Simulation summary

Formula & Space group & lab value & Functional & Harmonic phonon heat capacity at 298 K calculated with a machine-learned potential [J/(mol K)] \\
\hline
Fe$_{2}$Ni$_{2}$Ir & Cmcm & - & PET-OMat, harmonic, at constant volume, on a structure that the potential relaxed and DFT didn't & 116.5 \\
selenious anhydride (SeO2) & P2$_{1}$2$_{1}$2$_{1}$ & SeO2 (P42/mbc): heat capacity 13.937 cal/(mol K) (298 K) & a learned potential, harmonic, at constant volume, without any electrons' part, on a structure that the potential relaxed and DFT didn't & 55.8 \\
gurimite (barium orthovanadate) (Ba3V2O8) & - & - & a learned potential, harmonic, at constant volume, without any electrons' part, on a structure that the potential relaxed and DFT didn't & 254 \\
gamma-tungstia (WO3) & - & heat capacity 73.76 J/(mol K) (298 K) & a learned potential, harmonic, at constant volume, on a structure that the potential relaxed and DFT didn't & 71.6 \\